Calculated properties

[r²SCAN with HSE06 band edges] AlGeO3 (P-31m), N-on-O substitution (N(O)): acceptor ionization energy (0/-) = 2.44 eV, trap depth E_c − E_t (0/-) = 2.59 eV
[r²SCAN+U] ZnNiFe4O8 (R3m): heat of formation = -1.64 eV/atom
[DFT (PBEsol)] Fe3Cu5 (P2/m) (remark: doubtful): shortest bond length from Fe to its first coordination sphere = 2.438 Å, maximum distance from Fe to its first-shell neighbors = 2.599 Å
[HSE06 hybrid DFT] monoclinic ZrO2 (P21/c), vacancy-Ga pair (Va(O)–Ga(Zr)): trap level E_t − E_v (2-/3-) = 5.17 eV, trap depth E_c − E_t (2-/3-) = 0.04 eV
[r2SCAN meta-GGA] VNi14Al (P4/mmm): electric field gradient V_zz at V = -1.02 ×10²¹ V/m², asymmetry parameter of the electric field gradient at V = 0.00, magnitude of the V quadrupole coupling constant = 1.28 MHz, maximum vanadium nuclear quadrupole resonance (NQR) frequency = 0.275 MHz, electric field gradient V_zz at Al = -0.04 ×10²¹ V/m², asymmetry parameter of the electric field gradient at Al = 0.00
[DFT (PBEsol)] WMnFeGa (F-43m): elastic stiffness coefficient c44 = 147.4 GPa, Poisson's ratio (Voigt–Reuss–Hill average) = 0.287, isotropic aggregate V_P = 6.042 km s⁻¹, transverse elastic wave velocity in the polycrystal = 3.304 km s⁻¹, Debye temperature from elastic wave velocities = 476.1 K
[r2SCAN meta-GGA] TaAs2 (C2/m): shortest bond length from Ta to its first coordination sphere = 2.664 Å, maximum distance from Ta to its first-shell neighbors = 3.420 Å
[PBEsol+DMFT at 600 K with a fixed double counting] L10 FeNi (P4/mmm): percentage of magnetic-ion-derived states at the poorer edge of the DMFT gap E_g, reported as 0 if E_g is zero or set by a wide band = 0.00 %, average long-lived magnetic moment of the Fe atoms from DMFT = 2.19 μB
[HSE06 hybrid DFT] K3OBr (P4/mbm): calculated band gap E_g = 2.22 eV
[r2SCAN meta-GGA] Li2CaTa2O7 (Cmcm): electric field gradient V_zz at Li = -0.128 ×10²¹ V/m², asymmetry parameter of the electric field gradient at Li = 0.08, magnitude of the Li quadrupole coupling constant = 0.124 MHz, maximum lithium nuclear quadrupole resonance (NQR) frequency = 0.062 MHz, electric field gradient V_zz at Ca = -3.04 ×10²¹ V/m², asymmetry parameter of the electric field gradient at Ca = 0.40
[r²SCAN+rVV10] wolframite-structured MgWO4 (010)/Pt (111) interface (remark: this method failed a lab check: a work of adhesion's change between two substrates): ideal work of separation = 0.720 J/m², adhesion energy W_ad (capped at twice the metal's surface energy) = 0.723 J/m², Young contact angle θ_Y = 131 deg
[r2SCAN meta-GGA] ZrPd3In2 (P4/mmm): reflectance at 450 nm = 42 %, reflectance at 550 nm = 53 %, reflectance at 633 nm = 62 %, reflectance at 650 nm = 63 %
[r²SCAN+SOC] Zr4RuRh (P4/mmm), (101) surface, 12.5 Å film (remark: doubtful: it includes the strain energy of another functional's geometry): specific surface energy = 2.04 J/m²
[r2SCAN meta-GGA] CoRuIr6 (P4/mmm): first-neighbor distance r(Co–Ir) = 2.69 Å, distance between nearest iridium atoms = 2.69 Å, first-neighbor distance r(Ru–Ir) = 2.69 Å
[r²SCAN+U] FeTe6O13 (P-1): first-neighbor distance r(Te–O) = 1.86 Å, first-neighbor distance r(Fe–O) = 2.09 Å
[DFT (PBEsol)] RuCo2Ni2 (R-3m), -0.8% biaxial strain in the (0001) plane (remark: without LO-TO splitting): highest Γ-point phonon frequency = 294 cm^-1
[r2SCAN meta-GGA] NaInSi2O6 pyroxene (remark: without LO-TO splitting): highest Γ-point phonon frequency = 1045 cm^-1
[PBEsol0] Sn2S3Se (P-1), -2.4% biaxial strain in the (001) plane: calculated minimum direct band gap = 2.072 eV
[r2SCAN meta-GGA] a-Al40O60, interstitial Ti (Ti(i)), ⟨…⟩ over sites (remark: the same calculation in HSE06 failed its lab check; a learned potential made the glass): trap level E_t − E_v (3+/2+) = 2.18 eV, trap level E_t − E_v (2+/+) = 3.15 eV, trap level E_t − E_v (+/0) = 3.77 eV
[HSE06 hybrid DFT] Li3Mn3VS8 (R-3m): calculated band gap E_g = 0.00 eV
[r2SCAN meta-GGA] Ag2CrO2, slab cut parallel to the (10-10) plane, ~10 Å thick: vacuum work function = 4.57 eV
[MS1] Ta2Ni2AlIn (P-4m2): heat of formation = -0.20 eV/atom
[r2SCAN meta-GGA] Zr5Co (Cm): plasma frequency = 2.33 eV, v_F,rms = 1.95 ×10⁵ m/s, interconnect figure of merit ρλ = 19.4 ×10⁻¹⁶ Ω m², ω_p,min = 1.82 eV, highest plasma frequency ω_p in any direction = 3.03 eV, ρλ product along the best axis = 12.1 ×10⁻¹⁶ Ω m²
[r2SCAN meta-GGA] YV2Si2 (I4/mmm): interband part of Im ε(ω) at a photon energy of 3 eV = 13, interband part of Im ε(ω) at a photon energy of 5 eV = 8.1
[revTPSS] ZrSc3N4 (Pm-3m), P-on-N substitution (P(N)) (next to 6 Sc), sublattice concentration 1/16 (remark: doubtful: it includes the strain energy of another functional's geometry): substitutional energy = 3.00 eV
[HSE06 hybrid DFT] SnGeSi6 (Pmm2), 2 GPa: lowest optical phonon frequency at Γ (imaginary shown as negative) = 76.24 cm^-1
[r²SCAN+rVV10] Rb3Tb3NpS8 (R-3m): abs(m_s) on Np (SOC, no 4f moments) = 2.81 μB
[MACE-MPA-0 (machine-learned potential)] TiSn2O6 (P-31m), in the ZrSn2O6 lattice: B_0 = 123 GPa
[MACE-MPA-0 (machine-learned potential)] Ti2Ta5Nb (I4/mmm), neutral Ta-on-Nb antisite, 32-atom cell, from the pure elements: formation energy = 0.01 eV
[r²SCAN + SOC] Ca3Ga2Ge4O14 (C2), holes (remark: The holes are so heavy that they may hop rather than move in bands, which the calculation assumes): maximum power factor divided by relaxation time at 300 K = 6.1 ×10¹⁰ W/(m K² s), maximum power factor divided by relaxation time at 600 K = 4.9 ×10¹⁰ W/(m K² s), maximum power factor divided by relaxation time at 900 K = 5.0 ×10¹⁰ W/(m K² s)
[DFT-LDA] CaRhAg (Imma) (remark: doubtful: it includes the strain energy of another functional's geometry): heat of formation = -0.31 eV/atom
[r2SCAN meta-GGA] Ti4C2As (Cmcm): shear modulus of elasticity = 120 GPa, E-modulus = 297 GPa, lateral contraction ratio ν = 0.24, ρ = 5.37 g/cc, hydrostatic bulk modulus = 189 GPa, universal anisotropy = 0.33